First-principles data

orthorhombic La₃InS₆ in P2₁2₁2, #18, 300 K; r²SCAN; frequency below which heat is carried (50%): 42 cm-1; frequency below which heat is carried (90%): 110 cm-1
monoclinic PtGe₂Te₂S₂ in C2/m, #12, 600 K; r²SCAN+rVV10; frequency below which heat is carried (50%): 43 cm-1; frequency below which heat is carried (90%): 115 cm-1
orthorhombic InP₄N₇ in Pmn2₁, #31, 300 K; r²SCAN; frequency below which heat is carried (50%): 235 cm-1; frequency below which heat is carried (90%): 448 cm-1
rhombohedral Cu₃TeS₃Cl in R3m, #160, 300 K; r²SCAN; frequency below which heat is carried (50%): 27 cm-1; frequency below which heat is carried (90%): 80 cm-1